{"compound": "Mg2Pd3Si2", "space_group": "R3m", "method": "r2SCAN", "remark": "metallic, and in good metals electrons carry most of the heat", "K/G": 2.85, "longitudinal wave speed cL [km/s]": 5.26, "transverse sound velocity [km/s]": 2.57, "average sound velocity [km/s]": 2.89, "θ_Debye [K]": 344, "κL,min [W/m-K]": 0.93}